Computed values

When a K/Ge(110) Schottky junction is calculated with r2SCAN with HSE06 band edges, the electron injection barrier is 0.65 eV and the hole injection barrier is 0.00 eV. When Pbcn W2C(010) on P212121 Ag2GeO3(010) is calculated with r2SCAN+rVV10 with HSE06 band edges (remark: this method failed a lab check: a barrier's change between two metals on one substrate), the electron injection barrier is 0.14 eV and the hole injection barrier is 1.10 eV.